Simulation summary

| formula | space group | system | theory | remark | result |
|---|---|---|---|---|---|
| 3R-WSe2 | R3m | electrons | HSE06 + SOC | - | maximum power factor divided by relaxation time at room temperature with a Seebeck coefficient magnitude of at least 100 μV/K 8.4 ×10¹⁰ W/(m K² s) |
| YO(OH) | P21/m | electrons | HSE06 + SOC | - | maximum power factor divided by relaxation time at room temperature 3.2 ×10¹⁰ W/(m K² s); maximum power factor divided by relaxation time at 600 K 14 ×10¹⁰ W/(m K² s); maximum power factor divided by relaxation time at 900 K 29 ×10¹⁰ W/(m K² s) |
| Ta3O7F | Cmmm | electrons | HSE06 + SOC | - | maximum power factor divided by relaxation time at room temperature 13 ×10¹⁰ W/(m K² s); maximum power factor divided by relaxation time at 600 K 34 ×10¹⁰ W/(m K² s); maximum power factor divided by relaxation time at 900 K 54 ×10¹⁰ W/(m K² s) |
| magnesium zinc fluoride Mg2ZnF6 | Pnnm, #58 | holes | r2SCAN + SOC | The holes are so heavy that they may hop rather than move in bands, which the calculation assumes | maximum power factor divided by relaxation time at room temperature 10 ×10¹⁰ W/(m K² s); maximum power factor divided by relaxation time at 600 K 8.4 ×10¹⁰ W/(m K² s); maximum power factor divided by relaxation time at 900 K 6.5 ×10¹⁰ W/(m K² s) |
| 6H-cadmium diiodide | P-3m1, #164 | holes | r2SCAN + SOC | - | maximum power factor divided by relaxation time at 600 K 28 ×10¹⁰ W/(m K² s); maximum power factor divided by relaxation time at 900 K 39 ×10¹⁰ W/(m K² s) |
| lanthanum aluminum germanide | I4_1md, #109 | n-type carriers | r2SCAN + SOC | The undoped crystal's own electrons and holes change the coefficient by 10 μV/K or more up to 10²⁰ per cm³ at 300 K, up to 10²¹ at 600 K and up to 10²¹ at 900 K, and the second set's often at heavier doping and lower temperature too. Those values, of which some even have their sign reversed, hang on the overlap, and on giving electrons and holes the same relaxation time. r2SCAN can close a real gap. HSE06 gives these bands no gap | maximum power factor divided by relaxation time at room temperature 22 ×10¹⁰ W/(m K² s); maximum power factor divided by relaxation time at 600 K 49 ×10¹⁰ W/(m K² s); maximum power factor divided by relaxation time at 900 K 53 ×10¹⁰ W/(m K² s) |
| barium neodymium niobate | Fm-3m, #225 | holes | DFT-HSE06 | - | maximum power factor divided by relaxation time at room temperature 34 ×10¹⁰ W/(m K² s); maximum power factor divided by relaxation time at 600 K 67 ×10¹⁰ W/(m K² s); maximum power factor divided by relaxation time at 900 K 94 ×10¹⁰ W/(m K² s) |
| palladium phosphide sulfide | Pbcn, #60 | holes | HSE06 + SOC | - | maximum power factor divided by relaxation time at room temperature 26 ×10¹⁰ W/(m K² s); maximum power factor divided by relaxation time at 600 K 41 ×10¹⁰ W/(m K² s); maximum power factor divided by relaxation time at 900 K 50 ×10¹⁰ W/(m K² s) |
| Sb2SeS2 | Pnma | electrons | HSE06 + SOC | - | maximum power factor divided by relaxation time at room temperature 40 ×10¹⁰ W/(m K² s); maximum power factor divided by relaxation time at 600 K 82 ×10¹⁰ W/(m K² s); maximum power factor divided by relaxation time at 900 K 110 ×10¹⁰ W/(m K² s) |
| barium yttrium iridium oxide Ba3YIrO6 | R-3c, #167 | n-type carriers | r2SCAN + SOC | - | maximum power factor divided by relaxation time at room temperature 14 ×10¹⁰ W/(m K² s); maximum power factor divided by relaxation time at 600 K 35 ×10¹⁰ W/(m K² s); maximum power factor divided by relaxation time at 900 K 44 ×10¹⁰ W/(m K² s) |
| CuAu-ordered Ga2AsP | - | n-type carriers | r2SCAN + SOC | - | maximum power factor divided by relaxation time at room temperature 20 ×10¹⁰ W/(m K² s); maximum power factor divided by relaxation time at 600 K 69 ×10¹⁰ W/(m K² s); maximum power factor divided by relaxation time at 900 K 140 ×10¹⁰ W/(m K² s) |
| SrCaZnSbAs | Cmc2_1, #36 | holes | r2SCAN + SOC | The undoped crystal's own electrons and holes change the coefficient by 10 μV/K or more up to 10¹⁸ per cm³ at 900 K, and the second set's often at heavier doping and lower temperature too. Those values hang on the gap, and on giving electrons and holes the same relaxation time. r2SCAN usually makes a gap too narrow. HSE06 gives these bands a gap of 0.83 eV | maximum power factor divided by relaxation time at room temperature with a Seebeck coefficient magnitude of at least 100 μV/K 2.5 ×10¹⁰ W/(m K² s) |